First-principles data

When Ba₄BiI₃ (space group P2/c) is calculated with r2SCAN+rVV10, the average Ba Bader charge is 1.23 e, the average Bi Bader charge is -1.90 e and the average I Bader charge is -1.01 e.
We ran r2SCAN+rVV10 on C5NCl5 (space group Pc) and found that its average C Bader charge is 0.42 e, its average N Bader charge is -1.29 e and its average Cl Bader charge is -0.16 e.
When Sc₂Ta₄In₃C₃ (space group C2/c) is calculated with r2SCAN meta-GGA, the average Sc Bader charge is 1.56 e, the average Ta Bader charge is 1.31 e, the average In Bader charge is -0.72 e and the average C Bader charge is -2.07 e.
When K₂IrCuH₆ (space group P-3m1) is calculated with r2SCAN meta-GGA, the average K Bader charge is 0.82 e, the average Ir Bader charge is 0.05 e, the average Cu Bader charge is 0.35 e and the average H Bader charge is -0.34 e.
When MnSnF₆ (space group Fm-3m) is calculated with r2SCAN+U, the average Mn Bader charge is 1.73 e, the average Sn Bader charge is 2.88 e and the average F Bader charge is -0.77 e.
We ran r2SCAN meta-GGA on Sr₂Ni₃N₂ (space group Cmce) and found that its average Sr Bader charge is 1.40 e, its average Ni Bader charge is 0.04 e and its average N Bader charge is -1.46 e.
We ran r2SCAN meta-GGA on BaSnTeO₆ (space group P312) and found that its average Ba Bader charge is 1.72 e, its average Sn Bader charge is 2.56 e, its average Te Bader charge is 3.40 e and its average O Bader charge is -1.28 e.
When Ba₂Pt₆GeSb (space group R-3m) is calculated with r2SCAN meta-GGA, the average Ba Bader charge is 1.40 e, the average Pt Bader charge is -0.67 e, the average Ge Bader charge is 0.66 e and the average Sb Bader charge is 0.57 e.